At the r2SCAN+rVV10 level, stannite Ag₂ZnGeS₄ shows an energy of the next band above the CBM at the same k-point, relative to the CBM of 1.96 eV, a minimum VB1–VB2 splitting over states near the VBM of 0.00 eV, a hole effective mass in the lightest direction of 0.79 m_0, a hole effective mass in the heaviest direction of 1.08 m_0, a depth of the highest opposite-spin valence state below the valence band maximum of 0.00 eV and an energy separation to the next band at the valence band maximum of 0.00 eV.
At the r2SCAN level, triclinic Na₄TeO₅ (space group P1̄) shows an energy of the next band above the CBM at the same k-point, relative to the CBM of 1.97 eV, a minimum VB1–VB2 splitting over states near the VBM of 0.00 eV, a hole effective mass in the lightest direction of 11.97 m_0, a hole effective mass in the heaviest direction of 36.67 m_0, a depth of the highest opposite-spin valence state below the valence band maximum of 0.00 eV and an energy separation to the next band at the valence band maximum of 0.11 eV.